{"formula": "CdCuAgGeSe4", "sg": "I-4, No. 82", "case": "conduction electrons", "xc": "HSE06+SOC", "Seebeck coefficient S at room temperature and doping concentration 1e+18 cm⁻³ [μV K⁻¹]": -201, "Seebeck coefficient S at room temperature and doping concentration 1e+19 cm⁻³ [μV K⁻¹]": -67}
{"formula": "VTe4O12", "sg": "P1", "xc": "r2SCAN shifted to the HSE06 gap", "calculated absorption edge offset above Eg [eV]": 0.05, "energy at which direct absorption first reaches 10 per micrometre [eV]": 4.04, "α at 589 nm (direct transitions only) [per μm]": 0.00, "ideal solar cell efficiency for a 0.5 μm thick absorber with direct absorption only [%]": 9.0}